Simulation summary

(021) HfSnO4 surface in P2/c by DFT (r2SCAN) => surface energy γ 1.55 J/m²
ZnLi3 in Pm-3m by DFT-LDA => ΔH_f -0.08 eV/atom